formula & space group & case & functional & average lattice thermal conductivity at 300 K (r2SCAN+rVV10) [W/mK] & r2SCAN BTE phonon thermal conductivity κph in the direction of poorest heat conduction at 300 K [W/mK] & max/min LTC anisotropy at 300 K (DFT-r2SCAN + BTE) & r2SCAN BTE mode-averaged phonon linewidth normalized by frequency at 300 K [%] & wave-like tunneling fraction of the lattice thermal conductivity at 300 K from the Boltzmann transport equation with r2SCAN [%] \\
\hline
MgAl3SiP5 & C222_1 & temperature: 300 & Boltzmann equation in r2SCAN+rVV10 & 39.4 & 33.42 & 1.28 & 0.39 & 1.21 \\